We ran r²SCAN with HSE06 band edges on NbSi on amorphous HfSiO4 (remark: a learned potential made the glass; doubtful) and found that its hole barrier height is 4.541 eV.
When the amorphous ZrO2–largely disordered AlHf interface, interfacial oxygen 7 nm⁻² is calculated with r²SCAN with HSE06 band edges (remark: a learned potential made the glass; doubtful), the hole barrier height is 4.29 eV.
When the amorphous Al2O3–AlSi interface is calculated with r²SCAN with HSE06 band edges (remark: a learned potential made the glass; doubtful), the hole barrier height is 4.522 eV.
When the amorphous HfO2–crystalline TaTi interface, interfacial oxygen 7 nm⁻² is calculated with r²SCAN with HSE06 band edges (remark: a learned potential made the glass; doubtful), the hole barrier height is 4.458 eV.